DFT results

Q: What does DFT (PBEsol) give for intermetallic Fe5Pd2PtNi2 [P4mm, tetragonal]?
A: The cell volume (Z = 1) is 123.4 Å³.

Task: estimate the DFT (PBE) result for Fe2TeO6 [P42/mnm, tetragonal].
Answer: conventional cell volume 199.8 Å³ and number of formula units Z 2